{"compound": "Ag2Hg2Cd", "space_group": "P-3m1", "method": "r²SCAN+rVV10", "M_tot [μB per formula unit]": 0.00}
{"compound": "hexagonal Cd2HgMg6", "space_group": "P-62m, no. 189", "method": "DFT (r2SCAN)", "magnetic moment [μB/formula unit]": 0.00}
{"compound": "Cd17Br32", "space_group": "R-3", "method": "r²SCAN+rVV10", "total spin moment per formula unit [μB]": 0.00}
{"compound": "orthorhombic HgPdBa2", "space_group": "Amm2, no. 38", "method": "DFT (PBE)", "M_tot [μB per formula unit]": 0.00}
{"compound": "cubic NiCr4AgS8", "space_group": "F-43m, no. 216", "method": "DFT-LDA", "remark": "another spin order may be lower", "magnetic moment per formula unit [μB]": 9.02}
{"compound": "rhombohedral Ni3RuCaO8", "space_group": "R-3m, no. 166", "method": "DFT (r2SCAN)", "remark": "another spin order may be lower", "M_tot [μB per formula unit]": 5.83}
{"compound": "Na2ZnS2", "space_group": "Ibam", "method": "DFT (r2SCAN)", "magnetic moment [μB per formula unit]": 0.00}
{"compound": "Fe2PtCu2Ni2", "space_group": "C2/m", "method": "DFT (PBEsol)", "remark": "another spin order may be lower", "total spin moment [μB/formula unit]": 6.94}
{"compound": "Ta2Os5SiB", "space_group": "Pmc21", "method": "DFT (PBE)", "total spin moment per formula unit [μB]": 0.00}
{"compound": "tetragonal CaSb2O4", "space_group": "I4/mmm, no. 139", "method": "r²SCAN+rVV10", "magnetic moment per formula unit [μB]": 0.00}
{"compound": "tetragonal Co4GdB4", "space_group": "P4_2/nmc, no. 137", "method": "DFT (r2SCAN)", "total spin moment [μB/formula unit]": 9.60}
{"compound": "tetragonal ZnFe2Au", "space_group": "P4/mmm, no. 123", "method": "r²SCAN+SOC", "remark": "another spin order may be lower", "total spin moment per formula unit [μB]": 5.68}
{"compound": "K8Ag2MoS8", "space_group": "Cc", "method": "DFT (r2SCAN)", "magnetic moment [μB per formula unit]": 0.00}
{"compound": "OsNb3Mo2Te8", "space_group": "P1", "method": "r²SCAN+rVV10", "total spin moment per formula unit [μB]": 0.00}
{"compound": "monoclinic Pd4Rb7O8", "space_group": "C2/m, no. 12", "method": "DFT (r2SCAN)", "net magnetisation per formula unit [Bohr magnetons]": 0.88}
{"compound": "orthorhombic TaTi3FeO10", "space_group": "Imma, no. 74", "method": "hybrid DFT (HSE06)", "magnetic moment [μB per formula unit]": 0.00}
{"compound": "cubic Pd8H", "space_group": "F-43m, no. 216", "method": "DFT (r2SCAN)", "total magnetic moment per formula unit [μB]": 2.27}
{"compound": "K2NiF4-type HfSr2O4", "method": "DFT (PBE)", "M_tot [μB per formula unit]": 0.00}
{"compound": "tetragonal ZnH4As2O8", "space_group": "I-42d, no. 122", "method": "DFT (r2SCAN)", "net magnetic moment [μB per formula unit]": 0.00}
{"compound": "rhombohedral YOCl", "method": "vdW-DF3-opt2", "total magnetic moment [μB/formula unit]": 0.00}
{"compound": "rhombohedral CuSr2O2Cl", "space_group": "R-3m, no. 166", "method": "r²SCAN+U+rVV10", "M_tot [μB per formula unit]": 0.00}
{"compound": "rhombohedral Al3Fe14Dy2", "space_group": "R-3m, no. 166", "method": "DFT (r2SCAN)", "remark": "4f moments left out", "net magnetic moment [μB/formula unit]": 34.02}
{"compound": "α-MoMnO4", "method": "DFT (r2SCAN)", "remark": "in its own antiferromagnetic order", "magnetic moment [μB per formula unit]": 0.00}
{"compound": "monoclinic FeCsSbCl6", "space_group": "C2, no. 5", "method": "r²SCAN+U+rVV10", "net magnetic moment [μB per formula unit]": 4.00}